{"compound": "Bi₂ZrHf₃As₂", "space_group": "P3m1", "method": "r2SCAN meta-GGA", "density of states at the Fermi energy including spin-orbit interaction [per eV per atom]": 0.24}
{"compound": "Fe5Co", "space_group": "Cmmm", "system": "interstitial Cu", "method": "r2SCAN meta-GGA", "effective volume of one added copper atom [Å3]": 22.3, "change in total cell magnetisation on addition of one copper atom [Bohr magnetons]": 0.89}
{"compound": "K2MnZr2Se6", "space_group": "C2/m", "method": "r2SCAN+rVV10", "minimum Zr–Se interatomic distance [angstrom]": 2.69, "minimum Mn–Se interatomic distance [angstrom]": 2.72, "minimum K–Se interatomic distance [angstrom]": 3.24}
{"compound": "barium sulfate (BaSO₄)", "space_group": "Pnma", "system": "(100) slab, terminated by O (out of 3 O) over S, 2 O (out of 3 O), BaO, BaO and 3 O, from the bulk band edges", "method": "r2SCAN meta-GGA", "surface electron affinity χ [eV]": 1.67}
{"compound": "SnPb₃Te₄", "space_group": "P4/mmm", "method": "r2SCAN + spin-orbit coupling", "remark": "The undoped crystal's own electrons and holes change the coefficient by 10 μV/K or more up to 10¹⁹ per cm³ at 300 K, up to 10¹⁹ at 600 K and up to 10²⁰ at 900 K, and the second set's often at heavier doping and lower temperature too. Those values, of which some even have their sign reversed, hang on the gap, and on giving electrons and holes the same relaxation time. r2SCAN usually makes a gap too narrow. HSE06 gives these bands a gap of 0.06 eV", "intrinsic carrier concentration at 300 K [cm^-3]": 2e+18, "intrinsic carrier concentration at 600 K [cm^-3]": 8.9e+18, "intrinsic carrier concentration at 900 K [cm^-3]": 2.5e+19}
{"compound": "C₁₂H₁₄CdCl₂N₂", "space_group": "P2₁/c", "method": "r2SCAN+rVV10 shifted to the HSE06 gap", "long-wavelength limit of the optical refractive index n_∞": 1.76, "clamped-ion dielectric permittivity ε(∞)": 3.10, "index of refraction at 589 nm": 1.80, "birefringence Δn at long wavelengths": 0.257, "589 nm birefringence": 0.283, "reciprocal dispersive power": 30}
{"compound": "alpha-vanadium pentoxide", "system": "+2.25% shear strain between [010] and [100]", "method": "r2SCAN+D3(BJ)-ATM", "lowest optical phonon frequency at Γ (imaginary shown as negative) [cm-1]": 65.64, "ε_∞ (isotropic average)": 5.135, "mean long-wavelength refractive index": 2.266, "measured": "unstrained V2O5 (Pmmn): electronic permittivity 4, refractive index 2.42"}
{"compound": "CuIrSc₂", "space_group": "Fm3̄m", "system": "+1.6% biaxial strain in the (110) plane", "method": "MACE-MPA-0 (machine-learned potential)", "lowest optical phonon frequency at Γ (imaginary shown as negative) [cm-1]": 66.04}
{"compound": "In₄Ag₄Ca₃", "space_group": "Immm", "method": "r2SCAN meta-GGA", "unscreened Drude plasma energy [eV]": 4.47, "minimum principal-axis bare plasma energy ħω_p,min [eV]": 3.90, "lowest-energy plasmon [eV]": 10.70, "−Re(ε)/Im(ε) at a wavelength of 633 nm": 0.39, "opaque-surface solar absorptance α_sol [%]": 34, "luminous transmittance of a 10 nm thick film [%]": 27}
{"compound": "Zn₅CaBa₄", "space_group": "P4/mmm", "method": "r2SCAN meta-GGA", "450 nm reflectance [%]": 62, "550 nm reflectance [%]": 58, "633 nm reflectance [%]": 55, "650 nm reflectance [%]": 55}
{"compound": "AlGa₂Ni₉", "space_group": "P4/mmm", "method": "r2SCAN meta-GGA", "volume-normalized absorption cross section of a small nanosphere in water (400–700 nm) [μm²/μm³]": 17, "volume-normalized absorption cross section of a small nanosphere in water (700–1350 nm) [μm²/μm³]": 3.0}
{"compound": "NaCl(100)/InBr(010)", "method": "r2SCAN+rVV10", "work per unit area to separate the interface into two free surfaces [J/m²]": 0.196, "shortest interatomic distance across the interface [angstrom]": 3.41, "dipole potential step across the interface [eV]": -0.169}
{"compound": "TiSi₃O₈", "space_group": "P2/m", "method": "HSE06 hybrid DFT", "calculated maximum bandgap in the neighbourhood of the Fermi energy [eV]": 2.774, "calculated highest occupied to lowest unoccupied eigenvalue gap [eV]": 2.774}
{"compound": "Hf₄Se", "space_group": "I4̄2d", "method": "r2SCAN meta-GGA", "density of states at the Fermi energy including spin-orbit interaction [per eV per atom]": 0.27}
{"compound": "Zn₄Se₃S", "space_group": "P4̄3m", "system": "zinc 2p3/2 core state", "method": "HSE06 hybrid DFT", "binding energy E_B (E_VBM = 0) [eV]": 1018.19}
{"compound": "Al₂ScB₂₈", "space_group": "P1", "method": "r2SCAN meta-GGA", "elastic tensor component C44 [GPa]": 217, "elastic tensor component C55 [GPa]": 210, "elastic tensor component C66 [GPa]": 200, "elastic tensor component C14 [GPa]": 19.7, "elastic tensor component C15 [GPa]": 15.5, "elastic tensor component C16 [GPa]": 4.0}